Sc2RuZn3 (P63/mmc)
functional: r²SCAN
plasma frequency: 3.89 eV
rms Fermi velocity: 3.67 ×10⁵ m/s
resistivity times mean free path: 12.6 ×10⁻¹⁶ Ω m²
lowest plasma frequency: 3.72 eV
highest plasma frequency: 4.22 eV
resistivity times mean free path along best axis: 10.3 ×10⁻¹⁶ Ω m²

CoZnIn (Pmmm)
functional: r²SCAN
electrons per atom (filled shells, Co 3d): 8.0
band centre from the Fermi level (filled shells, Co 3d): -1.57 eV
electrons per atom (filled shells, Zn 3d): 10
band centre from the Fermi level (filled shells, Zn 3d): -6.91 eV
electrons per atom (filled shells, In 5s): 1.2
band centre from the Fermi level (filled shells, In 5s): -5.98 eV

CdSiF6 (Fm-3m)
functional: DFT-LDA
mean electron mass: 0.53 m_e

Sr2RhIrN2 (Pmmm)
functional: r²SCAN
width of hyperbolic range: 0.47 eV
mean interband ε2 from 800 to 2500 nm: 11

Zr2Co6B (Fm-3m)
functional: r²SCAN
density of states within about 0.4 eV of the Fermi level: 0.392 states/eV per atom
spin polarisation near the Fermi level: -54.34 %
largest spin moment on one atom: 0.724 μB

Ti4Ru3Al (Pmmm)
functional: r²SCAN
nearest neighbours (Ti–Ru): 2.61 Å
nearest neighbours (Ti–Al): 2.68 Å

NaCl-type LiI
functional: vdW-DF3-opt2
bulk modulus: 23 GPa
expt.: bulk modulus = 19.16 GPa (NaCl structure, 298 K, from single-crystal elastic constants)

Hf2CoCuSn2 (P3m1)
functional: r²SCAN
mean Bader charge (Hf): 1.47 e
mean Bader charge (Co): -0.95 e
mean Bader charge (Cu): -0.72 e
mean Bader charge (Sn): -0.64 e

anatase TiO2 (I41/amd), Pb on Ti's site, in the growth that favours it most
functional: r²SCAN with HSE06 band edges
formation energy with Fermi level at valence band top (charge 0): 2.17 eV

Mo6RhAl (Pm-3)
functional: DFT-LDA
remark: doubtful: the average over energy may be far from the value at the Fermi level itself, and can even change the other way
density of states within about 0.2 eV of the Fermi level: 0.954 states/eV per atom

Sr4TeSe3 (I4/mmm)
functional: HSE
calculated band gap: 2.87 eV

Ag3TiF9 (Cc)
functional: r²SCAN
electrons per atom (filled shells, Ag 4d): 9.5
band centre from the valence band top (filled shells, Ag 4d): -2.08 eV
electrons per atom (filled shells, Ti 3d): 1.7
band centre from the valence band top (filled shells, Ti 3d): -5.15 eV
electrons per atom (filled shells, F 2p): 5.6
band centre from the valence band top (filled shells, F 2p): -3.92 eV

CuMnFeS4 (1 0 0) surface (P4122), 2 S termination above 2 Fe
functional: r²SCAN
work function: 5.66 eV

kyanite-type Al2GeO5, O self-interstitial
functional: HSE
transition level above valence band (+2/+1): 0.36 eV
transition level below conduction band (+2/+1): 5.68 eV
transition level above valence band (+1/0): 1.30 eV
transition level below conduction band (+1/0): 4.73 eV
transition level above valence band (0/-2): 3.71 eV
transition level below conduction band (0/-2): 2.32 eV

Cu4AgBi (F-43m)
functional: r²SCAN
plasma frequency: 4.66 eV
rms Fermi velocity: 8.66 ×10⁵ m/s
resistivity times mean free path: 20.4 ×10⁻¹⁶ Ω m²

Fr2LiH3 (Cmcm)
functional: r²SCAN+rVV10
mean electron mass: 0.66 m_e